r²SCAN gives tetragonal Pd₁₅CuZn₄ (P4/mmm) a plasma frequency of 5.32 eV, a rms Fermi velocity of 3.83 ×10⁵ m/s, a resistivity times mean free path of 8.08 ×10⁻¹⁶ Ω m², a lowest plasma frequency of 5.14 eV, a highest plasma frequency of 5.41 eV and a resistivity times mean free path along best axis of 7.94 ×10⁻¹⁶ Ω m².
r²SCAN gives tetragonal Mg₂Pd₉Sb (P4/mmm) a plasma frequency of 3.98 eV, a rms Fermi velocity of 3.39 ×10⁵ m/s, a resistivity times mean free path of 12.8 ×10⁻¹⁶ Ω m², a lowest plasma frequency of 3.94 eV, a highest plasma frequency of 4.05 eV and a resistivity times mean free path along best axis of 11.1 ×10⁻¹⁶ Ω m².